Simulation summary

Within r2SCAN with HSE06 band edges, Mg on La's site in delafossite LaCuO2 [R-3m] (remark: further charges may be stable) is found to have a number of unpaired electrons in the 0 charge state of 1 and a number of unpaired electrons in the -1 charge state of 0.00.
LaGa3Al4 [#123] was studied in DFT (PBEsol), where its lowest zone-centre optic mode frequency (negative when imaginary) equals 53.79 cm⁻¹.
Within r2SCAN meta-GGA, Ag4Zn3Al [#139] is found to have a CIELAB lightness L* of 87, a redness (a*) of 1, a color parameter b* of 2 and a C* value in CIELAB color space of 3.
PtPd [#141] was studied in MACE-MPA-0 (machine-learned potential), where its mean atomic volume equals 15.5 Å3/atom.
Ra2InRuO6 [#225] was studied in r2SCAN meta-GGA, where its energy offset ΔE to the next same-spin valence band equals 0.00 eV.
Electron transport in BaSrTiO4 [#107] was studied in HSE06 with spin–orbit coupling, where its S at carrier concentration 1e+18 cm⁻³ and T = 300 K equals -540 μV K⁻¹, its S at carrier concentration 1e+19 cm⁻³ and T = 300 K equals -342 μV K⁻¹, its S at carrier concentration 1e+20 cm⁻³ and T = 300 K equals -146 μV K⁻¹ and its S at carrier concentration 1e+21 cm⁻³ and T = 300 K equals -20 μV K⁻¹.
silver tellurate [#70] was studied in MACE-MPA-0 (machine-learned potential) (remark: doubtful: it relaxed to a cell whose proportions differ from the given one's by over 8%), where its bulk modulus B0 equals 38 GPa.
Sr2FeAlO5 [#36] was studied in r2SCAN+U shifted to the HSE06 gap, where its refractive index na at 589 nm equals 1.99, its index of refraction along b at a wavelength of 589 nm equals 1.95 and its nc(589 nm) equals 1.89.